{"formula": "P4SiSe8", "sg": "F-43m", "xc": "MS-B86bl", "conventional cell volume [Å³]": 1269, "number of formula units Z": 4}
{"formula": "delta′-Ti2N", "xc": "PET-MAD-S 1.6 (machine-learned potential)", "conventional cell volume [Å³]": 150.8, "number of formula units Z": 4}